Computed values

compound	symmetry	theory	result
α-PbO2-type zinc difluoride	-	DFT-r2SCAN	unit cell volume (12 atoms) 136.0 Å³; volume per atom 11.33 Å³
MgZn4Ge	F-43m	DFT-r2SCAN	unit cell volume 391.2 Å³; number of formula units Z 4
BeZn3S4	P-43m	DFT-PBEsol	unit cell volume 142.8 Å³; number of formula units Z 1
platinum dibromide	P2_1/c	r2SCAN+rVV10	unit cell volume 152.9 Å³; number of formula units Z 2
HfTa2Mo2C5	C2/m	DFT-PBE	unit cell volume 223.1 Å³; number of atoms in the cell 20
Al8Ge	I4/mmm	DFT-r2SCAN	unit cell volume 290.2 Å³; number of atoms in the cell 18
Mg2GaSbO6	R3	DFT-r2SCAN	unit cell volume (hexagonal axes, Z = 3) 311.1 Å³
Ta4Pd	I4/m	DFT-HSE06	unit cell volume (10 atoms) 174.5 Å³
Na2BrF	P4/mmm	PET-MAD-S 1.6 (machine-learned potential)	unit cell volume 82.17 Å³; number of formula units Z 1
MgCu2Zn3	Cmmm	DFT-HSE06	unit cell volume 184.7 Å³; number of formula units Z 2
In6BAs7	R3m	DFT-PBEsol	unit cell volume (hexagonal axes, 42 atoms) 1101 Å³
Rb3K3Te2SSe3	R3	r2SCAN+D3(BJ)-ATM	unit cell volume (hexagonal axes) 1382 Å³; number of formula units Z 3
La2RuFeSi2	P-4m2	DFT-PBE	unit cell volume 125.6 Å³; number of formula units Z 1; volume per atom 20.93 Å³
Zr3In2Si	P4/mmm	DFT (LDA)	unit cell volume 116.5 Å³; number of formula units Z 1
CdHgZn8Se6Te4	C2	DFT-r2SCAN	unit cell volume (40 atoms) 1048 Å³; volume per atom 26.20 Å³
YV4Fe8	I4/mmm	DFT-r2SCAN	unit cell volume 352.6 Å³; number of formula units Z 2
Au4Hg3	Immm	DFT-PBEsol	unit cell volume (Z = 2) 259.5 Å³; volume per atom 18.54 Å³
Mg3CdO4	Cmmm	PET-OMat-S (machine-learned potential)	unit cell volume (16 atoms) 172.0 Å³
NaNbWO6	R3	DFT-PBE	unit cell volume (hexagonal axes, 27 atoms) 357.5 Å³
Zr3GeO8	I-42m	rigid-ion Morse (force field)	unit cell volume 265.9 Å³; number of atoms in the cell 24
Ca2Sb3AsP2	P1	DFT-r2SCAN	unit cell volume 214.2 Å³; number of formula units Z 1; volume per atom 26.78 Å³
ThP	Fm-3m	DFT-r2SCAN	unit cell volume 202.2 Å³; number of atoms in the cell 8; volume per atom 25.27 Å³
Mg15Ga4O21	Cm	DFT-HSE06	unit cell volume (Z = 2) 773.6 Å³
Sc4RhPd2	Cmmm	DFT-r2SCAN	unit cell volume (14 atoms) 271.9 Å³
potassium sulphate	P6_3mc	DFT-PBE	unit cell volume (Z = 2) 254.0 Å³
Nb	Im-3m	GFN1-xTB (tight binding)	unit cell volume 38.22 Å³; number of atoms in the cell 2
cattierite (cobalt disulfide)	-	PBE0	unit cell volume 178.0 Å³; number of formula units Z 4
TlNbO2F2	Cm	r2SCAN+rVV10	unit cell volume 380.9 Å³; number of atoms in the cell 24; volume per atom 15.87 Å³
GaSbO4	C2/m	PET-OMat-S (machine-learned potential)	unit cell volume 310.6 Å³; number of formula units Z 4; volume per atom 12.94 Å³
hafnium disulphide	Fd-3m	PET-MAD-S 1.6 (machine-learned potential)	unit cell volume (Z = 16) 1111 Å³
Zr3Ge3N8	R-3m	DFT-PBE	unit cell volume (hexagonal axes, Z = 3) 512.7 Å³
zinc metagermanate	P-1	r2SCAN+D3(BJ)	unit cell volume (Z = 2) 133.3 Å³